Calculated properties

We ran DFT (r2SCAN) on Ga2SeS (#186) and found that its magnetic moment is 0.0 μB/atom.
We ran DFT (r2SCAN) on MgZr4O9 (C2/m) and found that its max. polar LO freq. is 792 cm⁻¹.
When Sc5MgAl4 (#123) is calculated with DFT (r2SCAN), the plasma frequency ωp is 3.02 eV, the vF,rms is 3.77 ×10⁵ m/s, the figure of merit ρ0λ is 21.7 ×10⁻¹⁶ Ω m², the minimum unscreened plasma frequency is 2.29 eV, the maximum plasma energy ħω_p is 3.32 eV and the best-axis ρλ is 17.4 ×10⁻¹⁶ Ω m².
We ran DFT (r2SCAN) on PdCd2In (P63/mmc) and found that its absorptive part of the interband relative permittivity at 3 eV is 9.8 and its absorptive part of the interband relative permittivity at 5 eV is 4.7.
When the Vac(Si)^{0} defect in FeB-type TiSi (#62) (Si-rich limit) is calculated with DFT (r2SCAN), the unrelaxed E_form is 3.00 eV.
When HfNbC2 (#160) is calculated with DFT-PBEsol, the lowest optical phonon frequency at Γ (imaginary shown as negative) is 143.8 cm⁻¹.
When Sb3Te2S (#164) is calculated with r²SCAN+rVV10, the density of states at the Fermi level is 0.003 per eV per atom.
We ran DFT (r2SCAN) on NiCu3Al6 (#156) and found that its minimum nickel–aluminum bond distance d_min is 2.39 angstrom and its minimum copper–aluminum bond distance d_min is 2.42 angstrom.
We ran DFT (r2SCAN) on Y6Ir5Al7 (#193) and found that its volume-normalised absorption cross-section of a small spherical particle in water over 400–700 nm is 16 μm²/μm³ and its volume-normalised absorption cross-section of a small spherical particle in water over 700–1350 nm is 4.8 μm²/μm³.
We ran r²SCAN+rVV10 on NbPtSe4 (#8) and found that its absorptive part of the interband relative permittivity at 3 eV is 14 and its absorptive part of the interband relative permittivity at 5 eV is 10.
We ran rev-vdW-DF2 on C12H12Cl4N2Ni (#2) (remark: doubtful: it includes the strain energy of another functional's geometry) and found that its formation energy per atom is -0.2 eV/atom.
When LaPt4In (#65) is calculated with DFT (r2SCAN), the N_5d(EF) of La in states/(eV·La atom) is 0.32, the N_4f(EF) of La in states/(eV·La atom) is 0.037, the N_5d(EF) of Pt in states/(eV·Pt atom) is 0.23, the N_5s(EF) of In in states/(eV·In atom) is 0.066 and the N_5p(EF) of In in states/(eV·In atom) is 0.23.
When HoSe2 (P4/nmm) is calculated with r²SCAN+SOC (remark: The undoped crystal's own electrons and holes change the coefficient by 10 μV/K or more up to 10²⁰ per cm³ at 300 K, up to 10²¹ at 600 K and up to 10²¹ at 900 K, and the second set's often at heavier doping and lower temperature too. Those values hang on the overlap, and on giving electrons and holes the same relaxation time. r2SCAN can close a real gap), the S_undoped(300 K) is 0 uV/K, the S_undoped(600 K) is 1 uV/K and the S_undoped(900 K) is 1 uV/K.
We ran r²SCAN with HSE06 band edges on the Al(Ge) defect in ilmenite-type ZnGeO3 (remark: further charges may be stable) and found that its acceptor ionization energy (0/-1) is 1.02 eV and its (0/-1) defect level below the bottom of the conduction band is 3.40 eV.
When P-6m2 WC(11-20) on P-62m Pd2Ge(11-21) is calculated with r²SCAN+rVV10, the separation work is 3.50 J m⁻², the shortest interfacial contact distance is 2.05 angstrom and the Φ(film) − Φ(substrate) is -0.301 eV.
As measured, unstrained CdSiP2 (chalcopyrite, I-42d) has a smallest direct gap of 2.71 eV (90 K, thermoreflectance). We ran r²SCAN0+SOC on CdSiP2 (I-42d) (-2.4% uniaxial strain along [110], other dimensions held) and found that its calculated direct gap Eg,dir is 2.784 eV.
We ran r²SCAN+rVV10 on Bi2TeSe2 (#160) and found that its 1D u_rms(Bi) at 298 K is 0.117 angstrom, its 1D u_rms(Te) at 298 K is 0.111 angstrom and its 1D u_rms(Se) at 298 K is 0.112 angstrom.
As measured, BaSi2O5 (Pnma) has a refractive index of 1.617 (sanbornite (β, orthorhombic), at 589 nm, single value for biaxial crystal). We ran B3LYP on orthorhombic BaSi2O5 (remark: of the electrons alone, at long wavelengths) and found that its index of refraction (n) is 1.58 and its birefringence Δn is 0.0234.
We ran DFT (r2SCAN) on Sc4NiCu2Ag (#166) and found that its formation energy per atom is -0.3 eV/atom.
We ran DFT (r2SCAN) on a V3Bi gate on ZrO2 (remark: a learned potential made the glass; this method failed a lab check: effective work function on HfO₂) and found that its effective work function is 4.13 eV.
We ran DFT (r2SCAN) on AuScOSe (#17) and found that its me* is 1.80 m_0.
We ran r²SCAN+rVV10 on C20H20CdN2O8 (#2) and found that its in-plane electron effective mass is 5.6 m_0, its conduction-band density-of-states effective mass is 6.3 m_0, its CB effective density of states at 300 K is 3.9e+20 cm^-3, its energy separation to the next conduction band is 1.11 eV, its hole eff. mass is 42 m_0 and its in-plane hole effective mass is 44 m_0.
We ran DFT (r2SCAN) on SrPt2Zn3 (P6/mmm) (+2.25% shear strain between [11-20] and [1-100]) and found that its average distance from each atom to its closest neighbor is 2.696 angstrom, its minimum distance from Zn to its nearest neighbors is 2.594 angstrom and its d_max from Zn to its first coordination shell is 2.814 angstrom.
We ran DFT (r2SCAN) on Zr5Mn (Cmmm) and found that its bulk elastic modulus is 106 GPa.
When Tl3MgIn3Br8 (#166) is calculated with r²SCAN+rVV10, the average Bader volume of Tl is 33.0 Å3, the average Bader volume of Mg is 6.2 Å3, the average Bader volume of In is 31.9 Å3 and the average Bader volume of Br is 38.3 Å3.
We ran hybrid DFT (HSE06) on the Mo(Hf) defect in a-O66.67Hf16.67Si16.67 (mean across sites) (remark: this method failed its lab check; a learned potential made the glass) and found that its (+2/+1) defect level above the top of the valence band is 1.96 eV, its (+2/+1) defect level below the bottom of the conduction band is 3.98 eV, its (+1/0) defect level above the top of the valence band is 2.85 eV, its donor ionization energy (+1/0) is 3.08 eV, its acceptor ionization energy (0/-1) is 3.76 eV and its (0/-1) defect level below the bottom of the conduction band is 2.18 eV.
When Cs2Cu5Se4 (Cmcm) is calculated with DFT (r2SCAN), the average net Bader charge per Cs atom is 0.78 e, the average net Bader charge per Cu atom is 0.35 e and the average net Bader charge per Se atom is -0.83 e.
When WIrPt (#44) is calculated with DFT (r2SCAN), the wavelength of the reflectance dip is 650 nm and the reflectance R(λ_dip) is 58 %.
When Zn3CoAl8O16 (#115) is calculated with r²SCAN+U, the bulk modulus divided by modulus of rigidity is 1.98, the longitudinal elastic wave velocity (vl) is 8.83 km s⁻¹, the speed of sound (transverse waves) is 4.85 km s⁻¹, the mean acoustic wave velocity is 5.41 km s⁻¹, the θD is 762 K and the minimum lattice thermal conductivity is 2.3 W m-1 K-1.
When CuTcO4 (Cmcm) is calculated with DFT (r2SCAN), the elastic tensor component C11 is 119 GPa, the elastic tensor component C12 is 41.0 GPa, the elastic tensor component C13 is 29.1 GPa, the elastic tensor component C22 is 81.3 GPa, the elastic tensor component C23 is 21.1 GPa and the elastic tensor component C33 is 46.7 GPa.
When KZnInP2 (#12) is calculated with r²SCAN+rVV10, the conduction-band density-of-states effective mass is 0.82 m_0, the CB effective density of states at 300 K is 1.9e+19 cm^-3, the energy separation to the next conduction band is 0.26 eV, the hole eff. mass is 0.64 m_0, the effective hole mass for density of states calculations is 1.9 m_0 and the effective density of states at the valence band edge at 300 K is 6.5e+19 cm^-3.
We ran DFT (r2SCAN) on Nb6SnSb (#38) and found that its N(EF) with SOC is 0.54 per eV per atom.